| compound | space group | method | reflectance (450 nm) [%] | reflectance (550 nm) [%] | reflectance (633 nm) [%] | reflectance (650 nm) [%] |
|---|---|---|---|---|---|---|
| ordered Nb2Ga0.5Al0.5 | No. 124 | DFT (r2SCAN) | 55 | 57 | 56 | 57 |